Calculated properties

compound  symmetry  system  theory  remark  result
Ca$_2$SnS$_4$  #55  -  r2SCAN  -  C$_{11}$ 108 GPa; C$_{12}$ 44.2 GPa; C$_{13}$ 33.6 GPa; C$_{22}$ 83.2 GPa; C$_{23}$ 46.1 GPa; C$_{33}$ 110 GPa
P42/mnm TaO2(100) on Fm-3m VH2(111)  -  -  r2SCAN+rVV10  -  ideal work of separation 1.78 J m-2; minimum distance across the interface d$_{min}$ 1.83 Å; ΔΦ (TaO$_2$ relative to VH$_2$) -0.353 eV
La$_2$OSeF$_2$  #176  at 600 K  r2SCAN  -  median v$_g$ of heat-carrying phonons along the direction of lowest κ 1.3 km s⁻¹; median phonon scattering time for heat-carrying modes in the direction of poorest heat conduction 11 ps
Rb$_3$YBi$_2$S$_6$  #12  -  r2SCAN+rVV10  -  energy spacing of the two uppermost valence bands 0.21 eV
Cs$_2$AgScI$_6$  #225  -  r2SCAN+rVV10  -  electric field gradient V$_{zz}$ at Cs 0.00 ×10²¹ V/m²; electric field gradient V$_{zz}$ at Ag 0.00 ×10²¹ V/m²; electric field gradient V$_{zz}$ at Sc 0.00 ×10²¹ V/m²; electric field gradient V$_{zz}$ at I 28.3 ×10²¹ V/m²; quadrupole asymmetry parameter for iodine 0.00; I quadrupolar coupling constant C$_Q$ (absolute value) 471 MHz
smithsonite (ZnCO$_3$)  #167  -  HSE06  -  calculated min. direct gap 6.84 eV
3R-MoSe$_2$  #160  nitrogen-on-selenium substitution, site 3a at 0 0 0.25, in the growth that favours it most  r2SCAN+rVV10 with HSE06 band edges  -  defect formation energy at the valence band maximum (q = 0) 1.63 eV; defect formation energy at the valence band maximum (q = -1) 1.78 eV
CuZn2AlTe4  I-42m  electrons  HSE06 + spin-orbit coupling  -  (S²σ/τ)_max at T = 300 K subject to abs(S) ≥ 100 μV/K 3.8 ×10¹⁰ W/(m K² s); (S²σ/τ)_max at T = 600 K subject to abs(S) ≥ 100 μV/K 67 ×10¹⁰ W/(m K² s)
BaCaAs$_2$  #189  -  r2SCAN+rVV10  -  energy spacing of the two uppermost valence bands 0.00 eV
SnP$_2$S$_6$  #146  -  OFR2  -  calculated min. direct gap 1.55 eV
C  #227  boron at a substitutional site paired with the hydrogen interstitial  r2SCAN  -  E(0/−1) - E$_{VBM}$ 3.52 eV; E(−1/−2) - E$_{VBM}$ 4.41 eV
BaSrPt$_2$Ge$_6$  #38  -  r2SCAN+SOC  -  calculated electronic band gap 0.00 eV
tetragonal SrHfO$_3$  #140  nickel-on-hafnium substitution  HSE06  The perfect crystal gains by a distortion that a defect or a carrier set off in another calculation, so it is probably unstable at 0 K, and these numbers are for the undistorted form  E(+2/0) - E$_{VBM}$ 0.92 eV; E$_{CBM}$ - E(+2/0) 4.80 eV; E(0/−1) - E$_{VBM}$ 1.26 eV; E$_{CBM}$ - E(0/−1) 4.46 eV; E(−1/−2) - E$_{VBM}$ 1.54 eV; E$_{CBM}$ - E(−1/−2) 4.18 eV
YPd$_6$Cd$_5$ (001) surface  #10  -  RPBE  -  H adsorption energy (RPBE) -0.11 eV
Ba$_2$Cu$_2$O$_5$ (100) surface  #33  top layer O (out of BaO), then Cu, Ba (out of BaO) and O, from the bulk band edges  r2SCAN  -  surface EA 3.69 eV
CrPdPt$_4$  #47  -  r2SCAN  -  Pd quadrupolar coupling constant C$_Q$ (absolute value) 31.6 MHz; highest-frequency Pd NQR line 8.66 MHz